Simulation summary

r²SCAN+rVV10 predicts that MnSbSe2I (space group C2/m) has a hole mass (along b) of 0.59 m_e, a hole mass (normal to the bc plane) of 0.74 m_e and a hole mass (along c) of 9.0 m_e.